DFT results

r²SCAN run on Zr4Rh7Ge6 [Im-3m, No. 229] finished: electron–phonon coupling constant λ = 0.34, percentage of the electron-phonon coupling constant λ from the three lowest branches = 6 %, superconducting transition temperature = 0.00 K, superconducting Tc from anisotropic theory = 0.00 K, phonon-enhanced Sommerfeld coefficient = 17 mJ/(K² mol of formula units), sum of the spin-up and spin-down DOS at the Fermi energy = 0.32 per eV per atom
r²SCAN run on LaCu4P3 [P4/nmm, No. 129] finished: electron–phonon coupling constant λ = 0.24, percentage of the electron-phonon coupling constant λ from the three lowest branches = 11 %, superconducting transition temperature = 0.00 K, superconducting Tc from anisotropic theory = 0.00 K, phonon-enhanced Sommerfeld coefficient = 3.6 mJ/(K² mol of formula units), sum of the spin-up and spin-down DOS at the Fermi energy = 0.15 per eV per atom
r²SCAN run on Zr6ON [R-3, No. 148] finished: electron–phonon coupling constant λ = 0.35, percentage of the electron-phonon coupling constant λ from the three lowest branches = 18 %, superconducting transition temperature = 0.11 K, superconducting Tc from anisotropic theory = 0.12 K, McMillan superconducting critical temperature = 0.12 K, Allen–Dynes Tc = 0.12 K
r²SCAN run on Sc4P3Se [Cmmm, No. 65] finished: electron–phonon coupling constant λ = 0.18, percentage of the electron-phonon coupling constant λ from the three lowest branches = 10 %, superconducting transition temperature = 0.00 K, superconducting Tc from anisotropic theory = 0.00 K, phonon-enhanced Sommerfeld coefficient = 5.0 mJ/(K² mol of formula units), sum of the spin-up and spin-down DOS at the Fermi energy = 0.23 per eV per atom